When Mg2ZrO4 (C2/m) is calculated with r²SCAN, the average electron effective mass is 0.97 m₀. We ran LDA on BiMgBaBr (#166) and found that its average electron effective mass is 0.18 m₀. When CdPbAg2Cl6 (#146) is calculated with SOGGA (remark: doubtful), the average electron effective mass is 2.31 m₀. We ran r2SCAN+rVV10 on C13H11ClN2O2 (#2) and found that its average electron effective mass is 25.00 m₀. When UCe3N6 (#148) is calculated with r²SCAN, the average electron effective mass is 46.00 m₀. When InAg2NaF8 (#97) is calculated with r²SCAN, the average electron effective mass is 36.00 m₀. When Na5H4F (#166) (-0.5% (0001) biaxial strain) is calculated with vdW-DF, the average electron effective mass is 0.53 m₀. When Al6AsSb5 (#5) is calculated with PBEsol (remark: doubtful), the average electron effective mass is 0.20 m₀. We ran PBEsol on PbGeS2O8 (#166) and found that its average electron effective mass is 0.68 m₀. We ran rVV10 on ZnSnMg2O4 (#25) and found that its average electron effective mass is 0.35 m₀. We ran r2SCAN+rVV10 on PdRb2BrCl3 (#38) and found that its average electron effective mass is 1.10 m₀. We ran r2SCAN+rVV10 on C8H11Br3Ti (P-1) and found that its average electron effective mass is 20.00 m₀. When Bi2AgS3Cl (#11) is calculated with r²SCAN, the average electron effective mass is 0.34 m₀. We ran r²SCAN on Ca2Zn2As3 (C2/m) and found that its average electron effective mass is 0.31 m₀. We ran PBEsol on PtNiBa2O6 (#156) (remark: doubtful) and found that its average electron effective mass is 1.87 m₀. When Bi2GaInMg4N8 (#6) is calculated with r²SCAN, the average electron effective mass is 0.12 m₀. When Pb4SSeTe2 (#74) (under +3% shear between [010] and [001]) is calculated with r²SCAN, the average electron effective mass is 0.15 m₀. When CdAgYF6 (#102) is calculated with r²SCAN, the average electron effective mass is 0.57 m₀. When Be2BO3H (#167) (+1.5% (0001) biaxial strain) is calculated with PBEsol (remark: doubtful), the average electron effective mass is 2.30 m₀. When PuRbCs2O5 (#71) is calculated with r²SCAN, the average electron effective mass is 5.70 m₀. When MgGeBr4 (#12) is calculated with r2SCAN+rVV10, the average electron effective mass is 0.50 m₀. When GaBe2NaCl6 (#15) is calculated with r²SCAN, the average electron effective mass is 3.30 m₀. When perovskite CdVO3 (Pnma) is calculated with r2SCAN+U, the average electron effective mass is 1.20 m₀. We ran r²SCAN on TiCaSiGeO7 (#1) (remark: doubtful) and found that its average electron effective mass is 5.61 m₀. When HgCdTl4Si2Se8 (#111) is calculated with LDA, the average electron effective mass is 0.39 m₀. When PuAc2Cs2O6 (#12) is calculated with r²SCAN, the average electron effective mass is 6.40 m₀. We ran r²SCAN on chalcopyrite ZnGeP2 (#122) and found that its average electron effective mass is 0.41 m₀. When C14H12ClIN2O3 (#2) is calculated with r2SCAN+rVV10, the average electron effective mass is 6.00 m₀. When CuYMgAsP (#156) (superlattice period 1 + 1) is calculated with r²SCAN, the average electron effective mass is 0.53 m₀. When PuLiNaO3 (#11) is calculated with r²SCAN, the average electron effective mass is 12.00 m₀. We ran r2SCAN+rVV10 on DyKSe2 (#166) and found that its average electron effective mass is 0.51 m₀. We ran r2SCAN+rVV10 on IrAsBr2 (P3m1) and found that its average electron effective mass is 0.50 m₀.